Computed values

At the HSE06 level, cobalt substituting for aluminum in amorphous Zr2Al2O7 (⟨…⟩ over sites) (remark: this method failed its lab check; a learned potential made the glass) shows a (0/+) level relative to the valence band maximum of 0.99 eV, a (0/+) level's depth below the conduction band minimum of 4.28 eV, a (-/0) level relative to the valence band maximum of 2.31 eV, a (-/0) level's depth below the conduction band minimum of 2.96 eV, a (2-/-) level relative to the valence band maximum of 4.81 eV and a (2-/-) level's depth below the conduction band minimum of 0.46 eV.

At the r2SCAN+rVV10 shifted to the HSE06 gap level, C22H28Cd3N2O14P2 in P-1 shows a long-wavelength limit of the optical refractive index n∞ of 1.71, an ion-clamped dielectric constant of 2.94, a refractive index at 589 nm of 1.74, a long-wavelength refractive-index anisotropy of 0.120, a birefringence at 589 nm of 0.138 and an Abbe number Vd of 39.

At the r2SCAN level, Y2P4O13 in C2221 shows a F_vib(50 K) of 95 meV per atom, a F_vib(100 K) of 94 meV per atom, a F_vib(200 K) of 85 meV per atom, a F_vib(298 K) of 71 meV per atom, a F_vib(600 K) of -3 meV per atom and a F_vib(1000 K) of -152 meV per atom.

At the r2SCAN level, CaCu5Si2 in Immm shows an electric field gradient (EFG) Vzz at calcium nuclei of -1.30 ×10²¹ V/m², a quadrupole asymmetry parameter for calcium of 0.82, a magnitude of e²qQ/h at the Ca site of 1.28 MHz, a highest nuclear quadrupole resonance frequency of calcium of 0.255 MHz, an electric field gradient (EFG) Vzz at silicon nuclei of -1.64 ×10²¹ V/m² and a quadrupole asymmetry parameter for silicon of 0.87.

At the r2SCAN + SOC level, α-MoCl3 shows a magnetocrystalline anisotropy energy per unit volume of 0.18 MJ/m³ and a MCA energy of 0.11 meV per magnetic atom.

According to r2SCAN + SOC, Tl2Hf(BO3)2 in R-3m has a spin-orbit-induced spin splitting in the valence band of 0.00 meV, a VB spin-splitting coefficient α of 0.00 eV Å, a conduction band spin-splitting energy of 0.00 meV and a linear spin-splitting coefficient of the conduction band of 0.00 eV Å.

According to r2SCAN, Ti5Nb2Mo4 in P-1 has a formation energy per atom of -0.02 eV atom⁻¹.

According to r2SCAN, Hf6Zn7 in R-3m has a closest Zn–Zn contact distance of 2.57 angstrom, a closest Hf–Hf contact distance of 2.72 angstrom and a nearest-neighbour bond length d(Hf–Zn) of 2.91 angstrom.

At the r2SCAN level, a (101)-oriented surface of CaLa2Ga in P4/mmm shows a workfunction of 2.30 eV.

According to r2SCAN+rVV10 shifted to the HSE06 gap, Sr2PrPaBi4 in P2/m has an index of refraction for 589 nm light polarized perpendicular to the bc-plane of 3.06, a refractive index along the b axis at 589 nm of 3.40 and a real part of the refractive index for E ∥ c at 589 nm of 3.34.

At the r2SCAN level, La2RhGa7 in P-4m2 shows an interband ε2 at 3 eV of 15 and an interband ε2 at 5 eV of 8.3.

According to PBEsol, ordered Cd0.5Zn0.5SiSbP in C2 has a bulk elastic modulus of 66 GPa.

At the r2SCAN level, Ti2PtP2 in P63/mmc shows an average QTAIM atomic volume of Ti of 10.4 Å^3, an average QTAIM atomic volume of Pt of 19.3 Å^3 and an average QTAIM atomic volume of P of 19.3 Å^3.

At the LDA level, Sr2BiI in R-3m shows a me* of 0.32 mₑ.

At the r2SCAN and r2SCAN+rVV10 level, K6InTe4Cl in P63mc shows a maximum Pockels coefficient r_max of 5.38 pm/V, a maximum electro-optic figure of merit n³r of 42.9 pm/V and a maximum electro-optic figure of merit n³r/ε (ε along the field) of 5.28 pm/V.

At the r2SCAN+U level, NiFe2(PO4)2 in P21/c (calculated at 600 K) shows an upper cut-off frequency enclosing 50% of the integrated spectral thermal conductivity κ(ω) for 100 nm grains of 76 cm^-1 and an upper cut-off frequency enclosing 90% of the integrated spectral thermal conductivity κ(ω) for 100 nm grains of 190 cm^-1.